r2SCAN gives the 99Ru Mössbauer spectrum of Tb3Ru4Al12 (P63/mmc, No. 194) a mean isomer shift δ with respect to metallic ruthenium of -0.25 mm/s.
r2SCAN gives the 99Ru Mössbauer spectrum of La14Ru3Pt6 (P3m1) a mean isomer shift δ with respect to metallic ruthenium of 0.13 mm/s.